r²SCAN gives ScAg3As2O8 (C2/m) a cell volume V (Z = 2) of 373.8 Å³ and a volume per atom of 13.35 Å³.
r²SCAN gives Sc3Ge2 (P2_1/c) a volume of the unit cell of 1003 Å³ and a number of formula units Z of 10.
PBE gives cubic SrCl2 a cell volume (Z = 4) of 347.5 Å³.
PBEsol predicts that Ba2RhO4 (I4/mmm) has a unit cell volume of 207.3 Å³, a number of atoms in the cell of 14 and a volume per atom of 14.81 Å³.
PBEsol predicts that YScSb (P4/nmm) has a volume of the unit cell (6 atoms) of 148.4 Å³ and a volume per atom of 24.74 Å³.
r²SCAN predicts that Ba6MgZn2 (Immm) has a unit cell volume (Z = 4) of 1672 Å³.
r²SCAN+U gives K4Ti9O20 (C2) a cell volume of 889.7 Å³ and a number of atoms in the cell of 66.
HSE06 gives Ti2NiSi (P4/mmm) a volume of the unit cell (4 atoms) of 54.35 Å³ and a volume per atom of 13.59 Å³.
r²SCAN gives Cs2HfCl6 (Fm-3m) a cell volume (36 atoms) of 1155 Å³.
PBEsol gives BaZnAsF (P4/nmm) a unit cell volume of 167.0 Å³ and a number of atoms in the cell of 8.
MACE-MPA-0 (machine-learned potential) predicts that Li3Hg (Pm-3m) has a cell volume of 70.75 Å³ and a number of atoms in the cell of 4.
r²SCAN predicts that Lu2IrPd (P4/mmm) has a unit cell volume (Z = 1) of 77.04 Å³ and a volume per atom of 19.26 Å³.
r²SCAN gives V3Re3Os2B4 (Pm) a cell volume V (12 atoms) of 131.6 Å³.
SevenNet-l3i5 (machine-learned potential) gives Li2TiO3 (C2/c) a volume of the unit cell (Z = 4) of 214.1 Å³.
LDA predicts that MgSn2PbO4 (I4mm) has a unit cell volume of 272.2 Å³ and a number of formula units Z of 2.
PW91 gives MnP-type NiSi (Pnma) a volume of the conventional unit cell of 98.21 Å³, a number of atoms in the cell of 8 and a volume per atom of 12.28 Å³.